First-principles data

Formula; Space group; System; Functional; Remark; Result
orthorhombic MnFe₃PtNi intermetallic; Pmm2, #25; at 5 GPa; DFT-PBEsol; doubtful; "lattice constant a 2.540 Å; lattice constant b 3.554 Å; lattice constant c 7.570 Å; density 11.57 g/cm³; mean distance to the nearest neighbour 2.429 Å; shortest distance from Pt to its first shell of neighbours 2.540 Å"
Laves phase RbBi₂; -; -; revTPSS; -; formation energy -0.37 eV/atom
tetragonal Mg₃₀CdZnO₃₂ (magnesium cadmium zinc oxide); P4/mmm, #123; at 300 K; DFT (r2SCAN); -; "frequency below which heat is carried in 100 nm grains (50%) 173 cm-1; frequency below which heat is carried in 100 nm grains (90%) 372 cm-1"
Sr2GaO3H; I4mm; -; MACE-MPA-0 (machine-learned potential); -; lowest optical phonon at the zone centre (negative if imaginary) 98.53 cm⁻¹